DFT results

Q: What does r2SCAN+rVV10 give for Ag₂Br₆Cs₂Pb [C2/m]?
A: The energy above hull is 56 meV/atom, the cohesive energy is 2.96 eV/atom, the density is 4.83 g/cm³ and the formation energy with spin-orbit coupling is -1.129 eV/atom.

Task: estimate the DFT-r2SCAN result for Li3RuCl8 [C222].
Answer: energy above hull 48 meV/atom, cohesive energy 3.09 eV/atom and density 2.48 g/cm³

Task: estimate the DFT-r2SCAN result for GaSe₈Ta₂V₂ [Imm2].
Answer: energy above hull 0.0 meV/atom, cohesive energy 4.66 eV/atom, density 6.80 g/cm³ and formation energy with spin-orbit coupling -0.946 eV/atom

Q: What does r2SCAN+rVV10 give for Br₄InPu [C2/c]?
A: The energy above hull is 47 meV/atom, the cohesive energy is 3.54 eV/atom, the density is 5.29 g/cm³ and the formation energy with spin-orbit coupling is -1.465 eV/atom.